{"compound": "calcium titanium oxide (Ca2Ti3O8)", "space_group": "C2/m", "method": "a learned potential, harmonic, on a structure that the potential relaxed and DFT didn't", "ratio of the lowest phonon gap's upper edge to its lower (1 if there is no gap) by a learned potential": 1, "zero-point energy by a learned potential [meV per atom]": 71.0, "vibrational entropy at 298 K by a learned potential [J/(mol K)]": 222}
{"compound": "palmierite-type barium orthovanadate (Ba3V2O8)", "method": "a learned potential, harmonic, on a structure that the potential relaxed and DFT didn't", "ratio of the lowest phonon gap's upper edge to its lower (1 if there is no gap) by a learned potential": 1.32, "zero-point energy by a learned potential [meV per atom]": 62.1, "vibrational entropy at 298 K by a learned potential [J/(mol K)]": 332}
{"compound": "GaVO4", "space_group": "R3c", "method": "a learned potential, harmonic, on a structure that the potential relaxed and DFT didn't", "ratio of the lowest phonon gap's upper edge to its lower (1 if there is no gap) by a learned potential": 1.07, "zero-point energy by a learned potential [meV per atom]": 76.2, "vibrational entropy at 298 K by a learned potential [J/(mol K)]": 126.0}
{"compound": "intermetallic TiNb2Ga", "space_group": "Ama2", "method": "a learned potential, harmonic, on a structure that the potential relaxed and DFT didn't", "ratio of the lowest phonon gap's upper edge to its lower (1 if there is no gap) by a learned potential": 1, "zero-point energy by a learned potential [meV per atom]": 28.5, "vibrational entropy at 298 K by a learned potential [J/(mol K)]": 139.2}
{"compound": "GeSiN2S", "space_group": "P-1", "method": "PET-MAD, harmonic, on a structure that the potential relaxed and DFT didn't", "ratio of the lowest phonon gap's upper edge to its lower (1 if there is no gap) by a learned potential": 1, "zero-point energy by a learned potential [meV per atom]": 86.5, "vibrational entropy at 298 K by a learned potential [J/(mol K)]": 82.5}
{"compound": "sodium lithium manganese fluoride (Na2LiMnF5)", "space_group": "Ima2", "method": "a learned potential, harmonic, on a structure that the potential relaxed and DFT didn't", "ratio of the lowest phonon gap's upper edge to its lower (1 if there is no gap) by a learned potential": 1, "zero-point energy by a learned potential [meV per atom]": 47.6, "vibrational entropy at 298 K by a learned potential [J/(mol K)]": 227.7}
{"compound": "La3Si3Sb", "space_group": "Cmcm", "method": "PET-MAD, harmonic, on a structure that the potential relaxed and DFT didn't", "ratio of the lowest phonon gap's upper edge to its lower (1 if there is no gap) by a learned potential": 1.32, "zero-point energy by a learned potential [meV per atom]": 27.0, "vibrational entropy at 298 K by a learned potential [J/(mol K)]": 264.6}
{"compound": "ordered ZnSe0.2S0.8", "space_group": "I-4", "method": "a learned potential, harmonic, on a structure that the potential relaxed and DFT didn't", "ratio of the lowest phonon gap's upper edge to its lower (1 if there is no gap) by a learned potential": 1.23, "zero-point energy by a learned potential [meV per atom]": 38.3, "vibrational entropy at 298 K by a learned potential [J/(mol K)]": 60.4}
{"compound": "Ba4Au3Ge20", "space_group": "Pm-3n", "system": "element: Ba", "method": "a learned potential, harmonic, on a structure that the potential relaxed and DFT didn't", "ratio of the lowest phonon gap's upper edge to its lower (1 if there is no gap) by a learned potential": 1.07, "zero-point energy by a learned potential [meV per atom]": 27.1, "vibrational entropy at 298 K by a learned potential [J/(mol K)]": 1045, "mean frequency of Ba's vibrations by a learned potential [cm⁻¹]": 61, "root-mean-square displacement of Ba along one axis at 298 K by a learned potential [Å]": 0.144}
{"compound": "La2Sc2TeSe5", "space_group": "Amm2", "method": "a learned potential, harmonic, on a structure that the potential relaxed and DFT didn't", "ratio of the lowest phonon gap's upper edge to its lower (1 if there is no gap) by a learned potential": 1, "zero-point energy by a learned potential [meV per atom]": 26.2, "vibrational entropy at 298 K by a learned potential [J/(mol K)]": 379}
{"compound": "magnesium cobalt boride (MgCoB4)", "space_group": "Cmmm", "method": "a learned potential, harmonic, on a structure that the potential relaxed and DFT didn't", "ratio of the lowest phonon gap's upper edge to its lower (1 if there is no gap) by a learned potential": 1, "zero-point energy by a learned potential [meV per atom]": 94.3, "vibrational entropy at 298 K by a learned potential [J/(mol K)]": 71.4}
{"compound": "Ge2S3F2", "space_group": "C2221", "method": "PET-MAD, harmonic, on a structure that the potential relaxed and DFT didn't", "ratio of the lowest phonon gap's upper edge to its lower (1 if there is no gap) by a learned potential": 1.23, "zero-point energy by a learned potential [meV per atom]": 48.5, "vibrational entropy at 298 K by a learned potential [J/(mol K)]": 191.8}